Simulation summary

We ran PBEsol on rhombohedral Ni-Cu-Sn compound Ni₂CuSn₄ (R3̄m) and found that its N(E) within ~0.2 eV of EF is 0.352 states/eV per atom.

When HfMn2As2 (I4/mmm) is calculated with PBEsol, the E_f is -0.35 eV atom⁻¹.

When Hf8Ti24CuC20S16 (P-3m1) is calculated with r2SCAN, the total magnetic moment per atom is 0.00 μB/atom.

We ran r2SCAN+rVV10 on aluminum silicon oxynitride glass (Si/(Al+Si) = 0.49, N/(N+O) = 0.37) (remark: a learned potential made the glass) and found that its mean Born charge of Al is 2.76 e, its mean Born charge of N is -2.21 e, its mean Born charge of O is -1.90 e and its mean Born charge of Si is 3.16 e.

When tetragonal Zr-Pt-Cu compound ZrPt₂Cu (P4/mmm) is calculated with r2SCAN, the real permittivity ε′ at 633 nm is 17 and the absorptive part ε2 of the complex permittivity for 633 nm light is 23.

We ran HSE06 on brannerite-type ZnV₂O₆ (201̄) (terminated by O over V, from the bulk band edges) and found that its surface EA is 5.89 eV.

We ran r2SCAN on Nb2MoRu (P4/mmm) and found that its 4d-projected electron count per Nb site in the occupied bands is 4.1, its occupied Nb 4d band centre relative to EF is -2.87 eV, its 4d-projected electron count per Mo site in the occupied bands is 5.3, its occupied Mo 4d band centre relative to EF is -2.41 eV, its 4d-projected electron count per Ru site in the occupied bands is 7.3 and its occupied Ru 4d band centre relative to EF is -3.15 eV.

We ran r2SCAN on S on O's site next to interstitial N in monoclinic HfO2 (P21/c) (remark: S_O–N_i(+3) can rearrange into a lower defect; S_O–N_i(+1) can rearrange into a lower defect; S_O–N_i can rearrange into a lower defect; a level of S_O–N_i may be missing) and found that its (3+/+) charge transition level above the VBM is 1.06 eV.

When LiPuBr4 (P2/m) is calculated with HSE06, the calculated bandgap is 3.37 eV.

We ran HSE06+D3 on CsBrCl2 (P63/mmc) and found that its calculated bandgap is 3.66 eV.

When C10H10AuCl5N2 (Ibam) is calculated with r2SCAN+rVV10, the 2p-projected electron count per N site in the occupied bands is 3.4, the mean energy of the filled nitrogen 2p states measured from the valence band edge is -6.54 eV, the 1s-projected electron count per H site in the occupied bands is 0.6, the mean energy of the filled hydrogen 1s states measured from the valence band edge is -6.08 eV, the 5d-projected electron count per Au site in the occupied bands is 9.0 and the mean energy of the filled gold 5d states measured from the valence band edge is -3.59 eV.

We ran HSE06 on the O vacancy in triclinic gold scandium oxide (Au₃ScO₆) (P1̄) (site 2i at 0.32 0.65 0.67) and found that its (0/-) charge transition level above the VBM is 1.99 eV and its (0/-) charge transition level below the CBM is 0.54 eV.